Simulation summary

When NiSb₂(101) grown on Ni₃Se₂(101̄1) is calculated with r2SCAN+rVV10, the work of separation (WoS) is 0.818 J m⁻², the shortest interatomic distance across the interface is 2.48 Å and the CPD is 0.0643 eV.
We ran r2SCAN+rVV10 on ZnSiAs₂(110) grown on ZnSnP₂(110) and found that its interfacial separation energy per unit area is 1.89 J m⁻², its shortest interatomic distance across the interface is 2.27 Å and its interfacial dipole shift is 0.03 eV.
We ran r2SCAN+rVV10 on ZrRh₃(100) grown on BaO(100) (remark: this method failed a lab check: work of separation) and found that its work of separation (WoS) is 2.12 J m⁻².
We ran r2SCAN+rVV10 on Nb₃Se₄(112̄0) grown on Cu(110), coincidence cell 3 and found that its work of separation (WoS) is 1.34 J m⁻², its shortest interatomic distance across the interface is 2.23 Å and its CPD is 0.144 eV.
We ran r2SCAN+rVV10 on Im-3m W(110) on Cmce BaB2Se6(001) (remark: this method failed a lab check: work of separation) and found that its work of separation (WoS) is 2.30 J m⁻².
When MoP(101̄1) grown on NdMg₂(110) is calculated with r2SCAN+rVV10, the work of separation (WoS) is 2.79 J m⁻², the shortest interatomic distance across the interface is 2.63 Å and the CPD is 0.66 eV.
We ran r2SCAN+rVV10 on ZrH₂(112) grown on Zr₃GeO₈(001) (remark: this method failed a lab check: work of separation) and found that its work of separation (WoS) is 2.13 J m⁻².
When Rh(111) on SrSnO₃(001) is calculated with r2SCAN+rVV10 (remark: the interface didn't stay intact; this method failed a lab check: a work of adhesion's change between two substrates), the interfacial cleavage energy is 1.93 J m⁻², the adhesion energy W_ad (capped at twice the metal's surface energy) is 1.93 J m⁻² and the contact angle θ is 106 °.
We ran r2SCAN+rVV10 on VB₂(101̄1) grown on Nb₄O₅(100) and found that its work of separation (WoS) is 3.33 J m⁻², its shortest interatomic distance across the interface is 2.05 Å and its CPD is 0.50 eV.
When Pd₂Si(112̄1) grown on Hf₂Ge(112) is calculated with r2SCAN+rVV10, the work of separation (WoS) is 3.37 J m⁻², the shortest interatomic distance across the interface is 2.49 Å and the CPD is 1.84 eV.
When PtSe₂(0001) grown on tetragonal ZrO₂(101) is calculated with r2SCAN+rVV10 (remark: this method failed a lab check: work of separation), the work of separation (WoS) is 0.571 J m⁻².
When CaO₂(001) grown on CaS(100) is calculated with r2SCAN+rVV10, the work of separation (WoS) is 0.487 J m⁻², the shortest interatomic distance across the interface is 2.48 Å and the interface dipole potential step ΔV is -0.206 eV.
When HfO₂(001) [Pbca] grown on BaHBr(001) is calculated with r2SCAN+rVV10, the work of separation (WoS) is 0.763 J m⁻², the shortest interatomic distance across the interface is 2.77 Å and the interface dipole potential step ΔV is 0.573 eV.
We ran r2SCAN+rVV10 on V₃S(110) grown on TiAlN₂(110) [rock salt (100)] and found that its work of separation (WoS) is 2.05 J m⁻², its shortest interatomic distance across the interface is 2.04 Å and its CPD is 1.14 eV.
When ZrNi₃(0001) grown on CrB₄(001) is calculated with r2SCAN+rVV10, the work of separation (WoS) is 5.07 J m⁻², the shortest interatomic distance across the interface is 2.10 Å and the CPD is -0.166 eV.
When Au(110) grown on YCuS₂(101), coincidence cell 4 is calculated with r2SCAN+rVV10 (remark: this method failed a lab check: work of separation), the work of separation (WoS) is 1.15 J m⁻².
We ran r2SCAN+rVV10 on Pa-3 SrN2O6(100) on Pnma Ca2GeO4(010) and found that its work of separation (WoS) is 1.09 J m⁻², its shortest interatomic distance across the interface is 2.32 Å and its interface dipole potential step ΔV is 1.29 eV.
We ran r2SCAN+rVV10 on P4/nmm TaMoN(001) on Fm-3m TiN(100) and found that its work of separation (WoS) is 3.33 J m⁻², its shortest interatomic distance across the interface is 2.13 Å and its CPD is -0.151 eV.
When Hf(0001) on Al-terminated Ti₂AlC(0001) is calculated with r2SCAN+rVV10, the interfacial cleavage energy is 3.54 J m⁻², the adhesion energy W_ad (capped at twice the metal's surface energy) is 3.54 J m⁻², the contact angle θ is 50.7 ° and the film–substrate separation is 2.43 Å.
When P4/mmm FePt(101) on P63mc BeO(0001)A is calculated with r2SCAN+rVV10 (remark: this method failed a lab check: work of separation), the work of separation (WoS) is 1.83 J m⁻².
When P-3m1 HfS2(0001) on R3m InSe(0001) is calculated with r2SCAN+rVV10, the work of separation (WoS) is 0.239 J m⁻², the shortest interatomic distance across the interface is 3.49 Å and the interface dipole potential step ΔV is 0.0967 eV.
We ran r2SCAN+rVV10 on AlN(112̄0) grown on BaSe₃(001) and found that its work of separation (WoS) is 0.787 J m⁻², its shortest interatomic distance across the interface is 1.97 Å and its interface dipole potential step ΔV is -0.973 eV.
When Al(111) grown on Ta₂O₅(100) is calculated with r2SCAN+rVV10 (remark: this method failed a lab check: work of separation), the work of separation (WoS) is 1.12 J m⁻².
We ran r2SCAN+rVV10 on TiSi₂(001) [Fddd] grown on InSe(0001) [P6̄m2] (remark: this method failed a lab check: work of separation) and found that its work of separation (WoS) is 0.514 J m⁻².